[PBEsol] Cs3RbH4Se4 [P1]: cell volume = 377.0 Å³, number of formula units Z = 1, volume per atom = 31.42 Å³
[r2SCAN] ZrTe [I41md]: cell volume = 194.6 Å³, number of atoms in the cell = 8
[PET-MAD-S 1.6 (machine-learned potential)] Na3F2Cl [C2/m]: cell volume = 370.4 Å³, number of formula units Z = 4
[PBE] PdNiBi2 [Amm2]: unit cell volume (8 atoms) = 165.5 Å³
[r2SCAN] CsK3Pb4O6 [R3]: conventional cell volume (hexagonal axes) = 975.2 Å³, number of atoms in the cell = 42
[MS0] cubic BaMoO3: cell volume = 66.17 Å³, number of formula units Z = 1, volume per atom = 13.23 Å³
[r2SCAN+rVV10] C17H20N2 [P2_1]: volume of the unit cell = 673.1 Å³, number of atoms in the cell = 78
[PET-OMAD-S (machine-learned potential)] cesium auride [Cmcm]: unit-cell volume = 302.8 Å³, number of formula units Z = 4